crystal & symmetry & theory & result \\
\hline
Li$_2$N$_8$H$_{24}$Te$_2$ & P$\bar{1}$ & r2SCAN+rVV10 & calculated band gap 1.78 eV \\
Ba2FeMoO6 & Immm & r2SCAN+U shifted to the HSE06 gap & refractive index at long wavelengths 2.47; electronic permittivity 6.10; refractive index at 589 nm 2.08; onset of direct absorption at 1 per μm 1.57 eV; calculated onset above band gap 0.45 eV; onset of direct absorption at 10 per μm 1.63 eV \\